Calculated properties

compound; space group; system; method; remark; result
strontium tungsten oxide (Sr3W2O9); C2/c; free holes; HSE06+SOC; -; "S at carrier concentration 1e+18 cm⁻³ and T = 300 K 721 μV/K; S at carrier concentration 1e+19 cm⁻³ and T = 300 K 523 μV/K; S at carrier concentration 1e+20 cm⁻³ and T = 300 K 324 μV/K; S at carrier concentration 1e+21 cm⁻³ and T = 300 K 128 μV/K"
InGa2Sb3; Cc; holes; r2SCAN+SOC; The undoped crystal's own electrons and holes change the coefficient by 10 μV/K or more up to 10¹⁸ per cm³ at 300 K, up to 10¹⁹ at 600 K and up to 10¹⁹ at 900 K, and the second set's often at heavier doping and lower temperature too. Those values, of which some even have their sign reversed, hang on the gap, and on giving electrons and holes the same relaxation time. r2SCAN usually makes a gap too narrow. HSE06 gives these bands a gap of 0.40 eV; "S at carrier concentration 1e+18 cm⁻³ and T = 300 K 336 μV/K; S at carrier concentration 1e+19 cm⁻³ and T = 300 K 202 μV/K; S at carrier concentration 1e+20 cm⁻³ and T = 300 K 67 μV/K"
Th2N2Te; I4/mmm; electrons; r2SCAN+SOC; -; "S at carrier concentration 1e+18 cm⁻³ and T = 300 K -693 μV/K; S at carrier concentration 1e+19 cm⁻³ and T = 300 K -496 μV/K; S at carrier concentration 1e+20 cm⁻³ and T = 300 K -301 μV/K; S at carrier concentration 1e+21 cm⁻³ and T = 300 K -130 μV/K"
rhombohedral ErOF; -; electron carriers; r2SCAN+SOC; -; "S at carrier concentration 1e+18 cm⁻³ and T = 300 K -666 μV/K; S at carrier concentration 1e+19 cm⁻³ and T = 300 K -467 μV/K; S at carrier concentration 1e+20 cm⁻³ and T = 300 K -269 μV/K; S at carrier concentration 1e+21 cm⁻³ and T = 300 K -82 μV/K"